Simulation summary

Calculations on V$_3$W$_2$Ru (P4/mmm, No. 123) with DFT-r2SCAN yield a g(E$_F$) of 0.53 per eV per atom.
With HSE06+SOC, we obtain for CuGeAsS (R3m) a σ/τ at zero doping and T = 300 K of 0.00081 ×10¹⁸ per Ω m s, a σ/τ at zero doping and T = 600 K of 0.10 ×10¹⁸ per Ω m s and a σ/τ at zero doping and T = 900 K of 0.73 ×10¹⁸ per Ω m s.